DFT results

r²SCAN+U run on PdTi9O20 in I-4, (121) surface, on: cation finished: E_ads (H₂O, metal/metalloid ion site) = -1.36 eV, E_ads (NH₃, metal/metalloid ion site) = -2.07 eV, adsorption energy difference (H₂O minus NH₃) at a metal or metalloid cation site = 0.70 eV